DFT results

Task: estimate the DFT (PBEsol) result for Ba2CdF6 in I4/mmm.
Answer: unit-cell volume 296.1 Å³, number of formula units Z 2 and volume per atom 16.45 Å³

Q: What does DFT (PBEsol) give for CSi7 in P3m1?
A: The unit-cell volume (8 atoms) is 139.7 Å³ and the volume per atom is 17.46 Å³.